First-principles data

PdC10N2H10I2 (C2/m, No. 12)
functional: r2SCAN+rVV10
energy above the ground-state hull: 212 meV atom⁻¹
cohesive energy (E_coh): 4.75 eV atom⁻¹
ρ_calc: 2.71 g/cm³
ΔE_f with SOC: -0.052 eV atom⁻¹

tetragonal TiAl(001)/cubic RbCl(100) interface, fit 2
functional: r2SCAN+rVV10
remark: this method failed a lab check: work of separation
separation work: 0.444 J/m^2

Y-Rh-Ir compound Y4Rh2Ir (R-3m, No. 166)
functional: r²SCAN
Bader partial charge averaged over Y sites: 1.55 e
Bader partial charge averaged over Rh sites: -2.10 e
Bader partial charge averaged over Ir sites: -1.99 e

lead cadmium tin sulfide Pb2CdSnS4 (R3m, No. 160)
functional: PET-OMat-S (machine-learned potential)
B_0: 56 GPa

platinum silicide Pt2Si (I4/mmm, No. 139), Mn on the Si site (Mn_Si), 1 in 8
functional: r²SCAN
remark: doubtful: the cell's symmetry or starting geometry may have kept it from a lower structure
a-axis length: 4.040 Å
c: 5.713 Å
change in cell volume per atom: 0.592 %

Ba-Sr-Zn compound Ba5SrZn6 (Cmmm, No. 65)
functional: r²SCAN
Sr-site V_zz: 0.55 ×10²¹ V/m²
quadrupole asymmetry parameter for strontium: 0.09
magnitude of C_Q(Sr): 4.05 MHz
highest NQR transition frequency for Sr: 0.675 MHz

P4/nmm BaHfN2(001) on Fd-3m MgAl2O4(100)
functional: r2SCAN+rVV10 with HSE06 band edges
VBM of BaHfN2 relative to MgAl2O4: 3.46 eV
CBM of BaHfN2 relative to MgAl2O4: -1.66 eV

As1 Bi3 Se3 Te3 (R3m, No. 160)
functional: HSE06+D3(BJ)
calculated direct gap E_g,dir: 0.810 eV

Ba-Ta-Ag compound BaTaAg (P63/mmc, No. 194)
functional: r²SCAN
max. atomic moment: 1.40 μB
net magnetization: 0.00 T
unsigned degree of spin polarisation at E_F: 0.00 %
magnetic energy difference ΔE = E_other − E_FM (lowest-energy other order): -72 meV per magnetic atom

Sc-Ni-Al compound Sc4Ni5Al (P4/mmm, No. 123)
functional: r²SCAN
nearest-neighbour bond length d(Ni–Al): 2.55 Å
nearest-neighbour bond length d(Sc–Ni): 2.68 Å

Cu3 P1 Se4 (Pmn21, No. 31), neutral P vacancy (V_P), P-rich
functional: r²SCAN
formation energy before geometry optimization: 2.41 eV

Mg-Co-Rh-Sn compound MgCoRhSn (F-43m, No. 216)
functional: r²SCAN
DOS(E_F) (with SOC): 0.25 per eV per atom

yttrium aluminum selenide Y5Al2Se2 (Cmce, No. 64)
functional: r²SCAN
average volume of yttrium atoms by Bader partitioning: 18.5 Å^3
average volume of aluminum atoms by Bader partitioning: 33.1 Å^3
average volume of selenium atoms by Bader partitioning: 33.5 Å^3

S6 Sb2 Sc1 Tl3 (C2/m, No. 12)
functional: r2SCAN+rVV10
ΔE(VB1–VB2): 0.18 eV

SiAsSe (Pnna)
functional: r2SCAN+rVV10
hole effective mass along a: 1.4 m_e
m_h* (∥ c): 1.5 m_e
hole mass along the b-axis: 2.2 m_e

KSbB2O6 (Cc), holes
functional: HSE06 with spin–orbit coupling
maximum power factor divided by relaxation time at 300 K: 9.5 ×10¹⁰ W/(m K² s)
maximum power factor divided by relaxation time at 600 K: 12 ×10¹⁰ W/(m K² s)
maximum power factor divided by relaxation time at 900 K: 12 ×10¹⁰ W/(m K² s)

F2 In1 Mo1 O1 (P4/mmm, No. 123)
functional: HSE
calculated smallest direct band-gap energy E_g,dir: 1.53 eV

Mo-Ni-Pt compound MoNi3Pt (P-1, No. 2)
functional: r²SCAN
atomic volume: 12.5 Å^3/atom

beta-MgCl2 (P-3m1)
functional: r2SCAN+rVV10 and r2SCAN
electron Fröhlich coupling constant: 1.74
electron polaron binding energy: 81 meV
electron polaron effective mass: 0.53 m_e
Frohlich coupling strength for holes: 4.58
h⁺ polaron binding energy: 223 meV
average longitudinal optical (LO) phonon energy: 45 meV

Os-Al compound OsAl2 (I4/mmm, No. 139), p-type carriers
functional: r2SCAN with spin–orbit coupling
remark: The undoped crystal's own electrons and holes change the coefficient by 10 μV/K or more up to 10¹⁸ per cm³ at 600 K and up to 10¹⁹ at 900 K, and the second set's often at heavier doping and lower temperature too. Those values hang on the gap, and on giving electrons and holes the same relaxation time. HSE06 gives these bands a gap of 1.05 eV
max. power factor/τ (Seebeck magnitude ≥ 100 μV/K, T = 300 K): 9.7 ×10¹⁰ W/(m K² s)
max. power factor/τ (Seebeck magnitude ≥ 100 μV/K, T = 600 K): 39 ×10¹⁰ W/(m K² s)

MnIn2Ti2S6 (C2/m)
functional: r²SCAN
ρ_calc: 4.01 g/cm³

potassium copper chloride KCuCl2 (R-3m, No. 166)
functional: HSE
calculated energy gap: 4.78 eV

Br1 Cs2 I1 O8 (I-4m2, No. 119)
functional: GGA-PBEsol
atomic volume: 21.1 Å^3/atom

pseudowollastonite (CaSiO3) (C2/c), (010) surface, ending in 2 O over 2 Si, 4 O, 4 Ca, 4 O, 2 Si, 2 O and Ca4Si2O10, from the bulk band edges
functional: HSE
surface electron affinity: 0.83 eV

rubidium calcium chloride RbCa2Cl5 (Immm, No. 71), at 4.5 GPa
functional: r²SCAN
wavenumber of the lowest-lying optical phonon at the Brillouin zone centre (negative if imaginary): 76.64 1/cm
⟨ε_∞⟩: 2.950
zero-frequency electronic refractive index (directional average): 1.718

AgGaSn (P4/nmm)
functional: r²SCAN
volume-normalized absorption cross section of a small nanosphere in water (400–700 nm): 7.4 μm²/μm³
volume-normalized absorption cross section of a small nanosphere in water (700–1350 nm): 1.6 μm²/μm³

As2 Ba5 Sb5 (C2/m, No. 12)
functional: r2SCAN+rVV10
Drude plasma energy ħΩ_p: 1.58 eV
RMS Fermi velocity: 3.01 ×10⁵ m/s
λ × ρ_0: 67.5 ×10⁻¹⁶ Ω m²
minimum plasma frequency: 0.92 eV
largest principal value of ω_p: 1.83 eV
ρλ product along the best axis: 50.7 ×10⁻¹⁶ Ω m²

Cs2PuBr2Cl4 (I4/mmm)
functional: r2SCAN+rVV10
magnetization M: 0.00 μ_B/atom

beryllium gallium telluride BeGa2Te4 (I-4, No. 82)
functional: LDA
harmonic mean of the directional hole effective masses: 0.230 m_e

La-Mg-Ag compound LaMg2Ag (Cmcm, No. 63)
functional: r²SCAN
absorptive part of the interband relative permittivity at 3 eV: 5.3
absorptive part of the interband relative permittivity at 5 eV: 4.3

Pb4STe3 (C2/m), (100) surface, 21.8 Å film
functional: rSCAN
surface electron affinity: 4.27 eV

Ta4NiIr7 (C2/m), +1% biaxial strain in the (001) plane
functional: r²SCAN
wavenumber of the lowest-lying optical phonon at the Brillouin zone centre (negative if imaginary): 57.58 1/cm